First-principles data

tetragonal LaVSi [P4/nmm, tetragonal]
functional: DFT (r2SCAN)
real part of the dielectric constant at a wavelength of 633 nm: 1.8
imaginary permittivity ε″ at 633 nm: 20